Simulation summary

PaTl₂Sb₂S₆ in No. 12 / r²SCAN+rVV10 / unit cell volume 618.9 Å³ / number of atoms in the cell 22
Sn₃Ge₇C₂ in No. 8 / optB88-vdW / volume of the conventional unit cell 527.7 Å³ / number of formula units Z 2
tetragonal HfSrO₃ / mBEEF / volume of the conventional unit cell (Z = 4) 272.0 Å³
Al₄Co₃Pt in No. 123 / PBEsol / unit-cell volume (Z = 1) 96.17 Å³
TmSiO in R-3m / r²SCAN / cell volume (hexagonal axes) 295.6 Å³ / number of formula units Z 6
BiAgTe₂ in No. 186 / r²SCAN+rVV10 / unit cell volume 233.8 Å³ / number of atoms in the cell 8
CoLiCs₂C₆N₆ in No. 225 / rSCAN / volume of the unit cell 1137 Å³ / number of formula units Z 4 / volume per atom 17.77 Å³
PbSi₂Ge₃ in No. 21 / r²SCAN / unit-cell volume (24 atoms) 581.0 Å³